Q: What does DFT-PBEsol give for NiTi2V [P4/mmm, No. 123]?
A: The minimum optical phonon frequency ω_min at the Γ point (imaginary modes negative) is 168.8 1/cm.

Q: What does hybrid DFT (HSE06) give for Sc2RuGe2 [C2/m]?
A: The computed bandgap energy is 0.00 eV.

Q: What does r²SCAN+rVV10 give for Pa2PuRb3Te6 [C2/m, No. 12]?
A: The Js is 0.23 T and the spin polarization ratio at the Fermi level is 100 %.

Q: What does optPBE-vdW give for InPd5 [Cmmm, No. 65] (shear strain of +3.6% between the [010] and [100] directions)?
A: The density of electronic states g(E) within roughly 0.2 eV on either side of the Fermi level is 0.897 states/eV per atom.

Q: What does rVV10 give for AgCaITe [R-3m, No. 166]?
A: The atomic volume is 32.9 Å³ per atom.

Q: What does r²SCAN+rVV10 give for KNpTe2 [R-3m, No. 166]?
A: The CBM effective mass is 0.43 mₑ.

Q: What does r²SCAN+U give for CrO6TiY [Cc, No. 9]?
A: The E_hull is 106 meV per atom and the density is 4.49 g cm⁻³.

Q: What does DFT (r2SCAN) give for Al3Ba5Ga2Sn [P-6m2, No. 187]?
A: The ρλ along the worst axis is 85.7 ×10⁻¹⁶ Ω m².

Q: What does r²SCAN+rVV10 give for CSe2Ta2 [P-3m1, No. 164]?
A: The ε2^inter(0.5 eV) is 37, the ε2^inter(0.75 eV) is 38, the ε2^inter(1 eV) is 28, the ε2^inter(1.25 eV) is 14, the ε2^inter(1.5 eV) is 8.1 and the ε2^inter(2 eV) is 8.0.

Q: What does DFT (r2SCAN) give for Al2Ga2Mn11V [R-3m, No. 166]?
A: The EFG tensor eigenvalue Vzz for V is -0.34 ×10²¹ V/m², the quadrupole asymmetry parameter for vanadium is 0.00, the magnitude of e²qQ/h at the V site is 0.423 MHz, the max. NQR freq. (V) is 0.091 MHz, the EFG tensor eigenvalue Vzz for Ga is -0.23 ×10²¹ V/m² and the quadrupole asymmetry parameter for gallium is 0.00.

Q: What does r²SCAN+rVV10 give for Cmcm HfSi2(021) on P-62m CaAgP(10-10)?
A: The shortest nearest-neighbour distance across the interface is 2.29 Å and the interfacial dipole is 1.44 eV.

Task: estimate the DFT (r2SCAN) result for BeHgO4Si [I-4, No. 82].
Answer: rigidity modulus 51.5 GPa and Young's modulus 136 GPa

Task: estimate the r²SCAN shifted to the HSE06 gap result for F6HfNaRb [P-31c, No. 163].
Answer: n⊥c (λ = 589 nm) 1.39 and refractive index along the c axis at 589 nm 1.38

Task: estimate the HSE06+SOC result for electron carriers in cubic barium stannate.
Answer: Seebeck coefficient (1e+18 cm⁻³ doping, 600 K) -380 μV/K, Seebeck coefficient (1e+19 cm⁻³ doping, 600 K) -192 μV/K and Seebeck coefficient (1e+20 cm⁻³ doping, 600 K) -59 μV/K

Q: What does r²SCAN+SOC give for holes in Sb2Se3 [P21/m] (remark: The undoped crystal's own electrons and holes change the coefficient by 10 μV/K or more up to 10¹⁸ per cm³ at 600 K and up to 10¹⁹ at 900 K, and the second set's often at heavier doping and lower temperature too. Those values hang on the gap, and on giving electrons and holes the same relaxation time. r2SCAN usually makes a gap too narrow. HSE06 gives these bands a gap of 0.42 eV)?
A: The Seebeck coefficient (1e+18 cm⁻³ doping, 600 K) is 179 μV/K, the Seebeck coefficient (1e+19 cm⁻³ doping, 600 K) is 234 μV/K, the Seebeck coefficient (1e+20 cm⁻³ doping, 600 K) is 87 μV/K and the Seebeck coefficient (1e+21 cm⁻³ doping, 600 K) is 79 μV/K.

Q: What does DFT (r2SCAN) give for Hf2ZrInB [P4/mmm]?
A: The K0 is 128 GPa.

Q: What does r²SCAN+rVV10 with HSE06 band edges give for a rhombohedral Sb2Te3(0001)/tetragonal Si3Ge(112) [diamond structure (110)] heterostructure?
A: The barrier height for holes going from Sb2Te3 to Si3Ge is 0.306 eV and the barrier height for electrons going from Si3Ge to Sb2Te3 is -0.307 eV.

Q: What does r²SCAN+rVV10 give for C10H12N2O10S2Zn [P21/c, No. 14]?
A: The NN H–O separation is 0.97 Å, the NN N–H separation is 1.03 Å, the NN H–C separation is 1.08 Å, the NN C–O separation is 1.28 Å, the nearest-neighbour spacing d(C–C) is 1.36 Å and the NN O–S separation is 1.45 Å.

Q: What does r²SCAN+U give for Ba2Cu2O11Tb2Ti2 [P4/mmm, No. 123]?
A: The mean Bader basin volume V_Bader of Ba is 21.7 Å³, the mean Bader basin volume V_Bader of Tb is 13.6 Å³, the mean Bader basin volume V_Bader of Cu is 9.7 Å³, the mean Bader basin volume V_Bader of Ti is 6.5 Å³ and the mean Bader basin volume V_Bader of O is 12.1 Å³.

Task: estimate the DFT (r2SCAN) result for CaSnO3 [Pnma].
Answer: electron–LO-phonon coupling constant αe 1.85, polaron binding energy E_pol (electron) 120 meV, polaron effective mass m*p (electron) 0.59 mₑ, αh 5.57 and average energy of the polar longitudinal-optic modes 63 meV

Task: estimate the r²SCAN+U result for cubic B7Cr3IO13 boracite (absolute temperature 600 K).
Answer: 50% quantile of the κL-weighted phonon frequency distribution for a 100 nm grain size 79 1/cm and 90% quantile of the κL-weighted phonon frequency distribution for a 100 nm grain size 722 1/cm

Q: What does hybrid DFT (HSE06) give for CoO3RbTl [P-1, No. 2]?
A: The computed bandgap energy is 1.43 eV.

Q: What does DFT (r2SCAN) give for Ni3O4 [Cmmm, No. 65]?
A: The magnetization M is 0.00 μB per atom.

Q: What does r²SCAN+rVV10 give for Br5IrRa5 [C2/m, No. 12]?
A: The NN Ra–Ir separation is 2.96 Å and the NN Ra–Br separation is 3.36 Å.

Q: What does r²SCAN+rVV10 give for amorphous Nb67Ta33 oxide (remark: a learned potential made the glass)?
A: The harmonic specific heat at 500 K is 0.474 J/g·K and the harmonic specific heat at 600 K is 0.492 J/g·K.

Task: estimate the r²SCAN+rVV10 result for P63/mmc Ti2GaN(0001) on Cc Ga2Se3(010).
Answer: shortest nearest-neighbour distance across the interface 2.46 Å and interfacial dipole 0.40 eV

Task: estimate the DFT (LDA) result for AgNi2Pt2Ru3 [I4mm, No. 107].
Answer: computed bandgap energy 0.00 eV

Q: What does DFT (r2SCAN) give for MgNi2Ta [P4/mmm, No. 123]?
A: The plasma frequency ωp is 5.28 eV, the Fermi-surface rms average of vF is 4.79 ×10⁵ m/s, the resistivity–mean free path product (ρλ) is 8.88 ×10⁻¹⁶ Ω m², the smallest principal plasma frequency is 4.42 eV, the ħω_p (max) is 5.66 eV and the product of resistivity and electron mean free path along the most favourable axis is 7.36 ×10⁻¹⁶ Ω m².

Q: What does r²SCAN+rVV10 with HSE06 band edges give for a cubic InP(110)/cubic GaAs(110) heterostructure?
A: The barrier height for holes going from InP to GaAs is -0.38 eV.

Q: What does r²SCAN+U give for α-manganese pyrovanadate [P-1, No. 2]?
A: The magnetization M is 0.91 μB per atom.

Q: What does r²SCAN+rVV10 give for KTa2Cl11 [P-1]?
A: The E_hull is 2 meV per atom, the cohesive energy per atom is 4.06 eV per atom, the density is 3.53 g cm⁻³ and the spin-orbit-corrected formation energy per atom is -1.770 eV per atom.

Q: What does hybrid DFT (HSE06) give for O8Rh4Zn [F-43m, No. 216] (without spin polarization)?
A: The atomic volume is 11.9 Å³ per atom.